Calculations on Au8In3Ga2 (C2/m) with DFT (r2SCAN) yield an energy above the convex hull of 54 meV per atom, a cohesive energy of the solid of 3.24 eV per atom, a N(EF) of 0.30 per eV per atom, a band-structure Sommerfeld coefficient γ_band of 9.2 mJ/(mol K²), a density ρ of 13.17 g/cm³ and a SOC-corrected formation energy of -0.149 eV per atom.